Calculated properties

F<sub>8</sub>NbRh in C2/c / r²SCAN+rVV10 / unit-cell volume (Z = 4) 450.4 Å³
Mg<sub>2</sub>PPd in F-43m / r²SCAN / volume of the conventional unit cell (Z = 4) 264.0 Å³
SrFe2Si2 in I4/mmm / r²SCAN / unit cell volume 172.8 Å³ / number of atoms in the cell 10 / volume per atom 17.28 Å³
CoInSc<sub>2</sub> in P4/mmm / r²SCAN / conventional cell volume (Z = 1) 76.44 Å³
Hf4ZrRh in P4/mmm / r²SCAN-L / unit cell volume 124.8 Å³ / number of formula units Z 1 / volume per atom 20.80 Å³
GaInN<sub>2</sub> in P4/nmm / PET-MAD-S 1.6 (machine-learned potential) / volume of the conventional unit cell 89.02 Å³ / number of formula units Z 2 / volume per atom 11.13 Å³
B<sub>4</sub>Pd<sub>7</sub>Pt in Cm / GGA-PBEsol / cell volume 299.3 Å³ / number of atoms in the cell 24
AsGa<sub>5</sub>P<sub>4</sub> in Imm2 / GFN1-xTB (tight binding) / conventional cell volume 455.2 Å³ / number of formula units Z 2
BaCu<sub>3</sub>Rh<sub>2</sub> in P6/mmm / HSE / unit cell volume 100.6 Å³ / number of atoms in the cell 6
Ta2NbAsP2 in Amm2 / MACE-MPA-0 (machine-learned potential) / volume of the conventional unit cell 193.2 Å³ / number of formula units Z 2 / volume per atom 16.10 Å³
AgBr<sub>2</sub>Cs in P4/nmm / GGA-PBEsol / unit cell volume 272.6 Å³ / number of atoms in the cell 8
Cs<sub>2</sub>F<sub>6</sub>NaNb in Fm-3m / r²SCAN / unit cell volume 701.2 Å³ / number of atoms in the cell 40
MgO<sub>2</sub> in Immm / optB88-vdW / unit cell volume 59.49 Å³ / number of formula units Z 2
ordered Ga<sub>0.125</sub>Al<sub>0.875</sub>P<sub>0.25</sub>As<sub>0.75</sub> in Pm / GGA-PBEsol / unit cell volume (16 atoms) 356.0 Å³
NiSi2 in Fm-3m / LDA / unit-cell volume 153.3 Å³ / number of formula units Z 4 / volume per atom 12.78 Å³
AlMg<sub>3</sub> in Pm-3m / MACE-MPA-0 (machine-learned potential) / volume of the unit cell 83.90 Å³ / number of atoms in the cell 4
Ta in Fm-3m / GGA-PBE / cell volume 75.29 Å³ / number of atoms in the cell 4
Rh<sub>3</sub>TiZr<sub>2</sub> in Immm / r²SCAN / conventional cell volume 203.7 Å³ / number of atoms in the cell 12
tetragonal SrSnO3 in I4/mcm / r²SCAN (remark: doubtful) / unit cell volume (20 atoms) 265.3 Å³ / volume per atom 13.27 Å³
AuGe<sub>2</sub>RhS<sub>6</sub> in Pc / r²SCAN+rVV10 / volume of the unit cell 1674 Å³ / number of formula units Z 8
Sc2Li2Sn in P4/mbm / r²SCAN / unit cell volume 202.3 Å³ / number of formula units Z 2
Cu<sub>7</sub>Zn<sub>16</sub>Zr<sub>6</sub> in Fm-3m / r²SCAN / volume of the conventional unit cell 1726 Å³ / number of atoms in the cell 116 / volume per atom 14.88 Å³
CdHg<sub>2</sub>Te<sub>3</sub> in Cmc2<sub>1</sub> / PET-MAD-S 1.6+D3(BJ) (machine-learned potential) / cell volume (Z = 4) 834.7 Å³
MgNb<sub>2</sub>O<sub>5</sub> in Cmcm / r²SCAN / volume of the conventional unit cell (Z = 4) 397.5 Å³